Computed values

| Formula | Symmetry | Method | Result | lab value |
|---|---|---|---|---|
| K2MgCl3F | Immm | r²SCAN | energy above the convex hull 37 meV atom⁻¹; atomization energy per atom 3.71 eV per atom; ρ 2.35 g/cm3 | - |
| K$_{2}$Li(SCN)$_{3}$ | Pna2$_{1}$ | r²SCAN | energy above the convex hull 59 meV atom⁻¹; atomization energy per atom 4.63 eV per atom; ρ 1.76 g/cm3 | - |
| C$_{32}$H$_{26}$O$_{6}$ | P-1 | r2SCAN+rVV10 | energy above the convex hull 215 meV atom⁻¹; atomization energy per atom 5.23 eV per atom; ρ 1.48 g/cm3 | - |
| C9H20O4S2 | P-1 | r2SCAN+rVV10 | energy above the convex hull 111 meV atom⁻¹; atomization energy per atom 4.18 eV per atom; ρ 1.48 g/cm3 | - |
| LiTlNbCl6 | P-31c | r2SCAN+rVV10 | energy above the convex hull 51 meV atom⁻¹; atomization energy per atom 3.68 eV per atom; ρ 3.53 g/cm3; E$_{form}$ (SOC) -1.594 eV per atom | - |
| SbPO$_{2}$Cl$_{6}$ | P2$_{1}$/c | r2SCAN+rVV10 | energy above the convex hull 0.0 meV atom⁻¹; atomization energy per atom 3.28 eV per atom; ρ 2.70 g/cm3; E$_{form}$ (SOC) -1.283 eV per atom | - |
| CaAuO2 | C2/m | r²SCAN | energy above the convex hull 84 meV atom⁻¹; atomization energy per atom 4.51 eV per atom; ρ 7.95 g/cm3; E$_{form}$ (SOC) -1.717 eV per atom | - |
| C$_{2}$H$_{6}$CdO$_{6}$ | P2$_{1}$/c | r2SCAN+rVV10 | energy above the convex hull 91 meV atom⁻¹; atomization energy per atom 4.26 eV per atom; ρ 2.57 g/cm3 | - |
| Cs3UNp2Se6 | C2/m | r2SCAN+rVV10 | energy above the convex hull 0.0 meV atom⁻¹; atomization energy per atom 4.61 eV per atom; ρ 6.44 g/cm3; E$_{form}$ (SOC) -1.702 eV per atom | - |
| La$_{8}$GaAl$_{7}$O$_{24}$ | Pm-3m | r²SCAN | energy above the convex hull 8 meV atom⁻¹; atomization energy per atom 6.72 eV per atom; ρ 6.64 g/cm3 | - |
| BaV(BO$_{3}$)$_{2}$ | R-3 | r2SCAN+U | energy above the convex hull 41 meV atom⁻¹; ρ 4.30 g/cm3 | - |
| C$_{8}$H$_{8}$Ag$_{2}$N$_{6}$O$_{11}$Zn | P-1 | r2SCAN+rVV10 | energy above the convex hull 183 meV atom⁻¹; atomization energy per atom 4.79 eV per atom; ρ 2.97 g/cm3 | - |
| Rb$_{4}$CuPu$_{3}$O$_{12}$ | P1 | r2SCAN+U | energy above the convex hull 79 meV atom⁻¹; ρ 6.73 g/cm3 | - |
| KZn4Sb3O12 | R3 | r²SCAN | energy above the convex hull 0.0 meV atom⁻¹; atomization energy per atom 4.10 eV per atom; ρ 5.69 g/cm3; E$_{form}$ (SOC) -1.674 eV per atom | - |
| Ca5PbBr12 | C2/m | r2SCAN+rVV10 | energy above the convex hull 7 meV atom⁻¹; atomization energy per atom 3.86 eV per atom; ρ 3.86 g/cm3; E$_{form}$ (SOC) -2.066 eV per atom | - |
| CuAu-ordered InGaP$_{2}$ | P-4m2 | r²SCAN | energy above the convex hull 29 meV atom⁻¹; atomization energy per atom 3.43 eV per atom; ρ 4.47 g/cm3 | - |
| Tl$_{5}$InO$_{4}$ | C2/m | r2SCAN+rVV10 | energy above the convex hull 22 meV atom⁻¹; atomization energy per atom 3.55 eV per atom; ρ 10.02 g/cm3; E$_{form}$ (SOC) -0.910 eV per atom | - |
| Na$_{3}$SiSe$_{4}$ | P2$_{1}$/c | r2SCAN+rVV10 | energy above the convex hull 1 meV atom⁻¹; atomization energy per atom 3.39 eV per atom; ρ 3.33 g/cm3 | Na3SiSe4 (monoclinic): density = 3.26 g/cm³ (calculated from lattice parameters, X-ray) |
| orthorhombic BaNb$_{2}$O$_{6}$ | C222$_{1}$ | r²SCAN | energy above the convex hull 7 meV atom⁻¹; atomization energy per atom 6.66 eV per atom; ρ 5.61 g/cm3 | BaNb2O6 (orthorhombic): density = 5.44 g/cm³ (298 K) |
| CaCu$_{3}$Ge$_{4}$O$_{12}$ | Im-3 | r²SCAN | energy above the convex hull 45 meV atom⁻¹; atomization energy per atom 4.81 eV per atom; ρ 6.30 g/cm3 | - |
| alpha-CsHF2 | I4/mcm | r²SCAN | energy above the convex hull 0.0 meV atom⁻¹; atomization energy per atom 3.61 eV per atom; ρ 3.91 g/cm3 | density = 3.86 g/cm³ (tetragonal, 298 K) |
| Na3PaNp2Se6 | C2/m | r2SCAN+rVV10 | energy above the convex hull 17 meV atom⁻¹; atomization energy per atom 4.67 eV per atom; ρ 6.58 g/cm3; E$_{form}$ (SOC) -1.614 eV per atom | - |
| In$_{2}$PoS$_{2}$ | I4$_{1}$md | r2SCAN+rVV10 | energy above the convex hull 24 meV atom⁻¹; atomization energy per atom 3.36 eV per atom; ρ 5.35 g/cm3; E$_{form}$ (SOC) -0.559 eV per atom | - |
| SrPtF$_{6}$ | R-3 | r²SCAN | energy above the convex hull 36 meV atom⁻¹; atomization energy per atom 4.19 eV per atom; ρ 5.24 g/cm3; E$_{form}$ (SOC) -2.616 eV per atom | - |